{"formula": "Ga2V2BaO7", "sg": "No. 1", "xc": "PBE+U", "unit cell volume (12 atoms) [Å³]": 209.6}